Calculated properties

cubic ScMoRu2 (Fm-3m) by r²SCAN → net magnetic moment 0.00 μB per atom
cubic GeIBr (F-43m) by r²SCAN+rVV10 → hole mass in the heaviest direction 2.127 mₑ, holes' distance to the next band at their edge 0.29 eV, limited density-of-states mass of the electrons 1.98 mₑ
trigonal K2Pb2Si2O7(10-10) surface (P-3), 14.9 Å thick film by MACE-MPA-0 (machine-learned potential) → surface energy 0.40 J/m²
trigonal WGeC2 (P3m1) by PET-OMAD-S (machine-learned potential) → lowest optical phonon at the zone centre (negative if imaginary) 84.13 cm⁻¹
cubic ordered Cs0.75K0.25F (Pm-3m) by PBE → formation energy -2.63 eV per atom
La8CoO (P-3m1) by r²SCAN → density 6.07 g/cm³, energy above competing phases 65 meV/atom, cohesive energy 4.48 eV/atom, states at Fermi level 0.81 per eV per atom
tetragonal BaMg2Sn2 (P4/nmm) by r²SCAN+rVV10 → net magnetic moment 0.00 μB per atom
orthorhombic CeCl2F6 (Immm) by r²SCAN+rVV10 → net magnetic moment 0.00 μB per atom